Within r2SCAN, Ta3Mo (P2_1/m, No. 11) is found to have a color coordinate L* of 77, a CIE a* of 0.00, a b* (CIELAB color) of 1 and a CIELAB chroma C* of 1.

BaSr2CoO5 (I4/mcm, No. 140) (at 300 K) was studied in r2SCAN+U, where its lattice thermal conductivity κ_L in the a direction equals 2.0 W/(m K), its κ_ph ∥ b equals 2.0 W/(m K) and its phonon thermal conductivity parallel to c equals 2.1 W/(m K).

A hydrogen–carbon defect pair (H(i)–C(Si)) in 3C-silicon carbide was studied in HSE06, where its complex binding energy (Fermi level at the valence band maximum, > 0 is attractive) equals 1.48 eV, its complex binding energy (Fermi level in the middle of the gap, > 0 is attractive) equals 1.48 eV, its complex binding energy (Fermi level at the conduction band minimum, > 0 is attractive) equals 1.26 eV and its complex binding energy (neutral defects, > 0 is attractive) equals 2.23 eV.

Within r2SCAN+rVV10 with HSE06 band edges, F-43m AlAs(110) on F-43m BN(110) is found to have a barrier height for holes going from the film to the substrate of 1.85 eV and a barrier height for electrons going from the substrate to the film of -1.96 eV.

An interstitial beryllium atom in V3B2 (P4/mbm, No. 127) was studied in r2SCAN (remark: with one B atom pushed out of its site, with the framework broken), where its binding energy E_b of one inserted Be atom equals -3.90 eV.

Within PBEsol, Ag2SiTe3 (Imm2) is found to have a Voigt–Reuss–Hill shear modulus of 15.07 GPa, a modulus of elasticity (Hill average) of 41.09 GPa, a Poisson's ratio ν_H in the Hill approximation of 0.363, a polycrystalline longitudinal sound velocity of 3.455 km/s, a transverse sound velocity v_t of the polycrystalline aggregate of 1.600 km/s and an elastic-constant Debye temperature T_D of 173.7 K.

Within PBEsol+SOC, HfAl4C4 (P-3m1, No. 164) is found to have a plasma frequency ω_p of 2.1 eV, an rms Fermi velocity √⟨v_F²⟩ of 0.35 ×10⁶ m/s, an Allen–Dynes logarithmically averaged phonon energy of 37 meV, a λ-weighted rms phonon frequency √⟨ω²⟩ of 55 meV, an Eliashberg function moment 2∫ω α²F(ω) dω of 670 meV² and a λ-weighted median phonon energy of 45 meV.

Within r2SCAN, Na3U2VSe6 (C2/m, No. 12) is found to have a mean Bader basin volume V_Bader of Na of 9.7 Å³, a mean Bader basin volume V_Bader of U of 21.5 Å³, a mean Bader basin volume V_Bader of V of 13.1 Å³ and a mean Bader basin volume V_Bader of Se of 36.0 Å³.

tetragonal barium peroxide (I4/mmm, No. 139) was studied in BLYP, where its ion-clamped dielectric constant equals 3.38.

A lithium-for-strontium substitution in Sr3InRhO6 (R-3c, No. 167) (in the growth that favours it most) was studied in r2SCAN with HSE06 band edges (remark: further charges may be stable), where its E_f(q = 0, E_F = E_VBM) equals 1.37 eV and its E_f(q = -1, E_F = E_VBM) equals 2.21 eV.

TlPmGeS4 (P2_1/m, No. 11) was studied in r2SCAN+rVV10, where its Tl-site V_zz equals 5.75 ×10²¹ V/m², its η of the EFG at Tl equals 0.09, its Ge-site V_zz equals -2.97 ×10²¹ V/m², its η of the EFG at Ge equals 0.15, its absolute value of eQV_zz/h at the germanium nucleus equals 14.1 MHz and its Ge NQR frequency ν_NQR (highest line) equals 2.34 MHz.

Within r2SCAN+rVV10, ordered AlSI0.5Br0.5 (Cm, No. 8) is found to have a hole effective mass along the b axis of 0.27 m_e and a hole effective mass along the c axis of 7.9 m_e.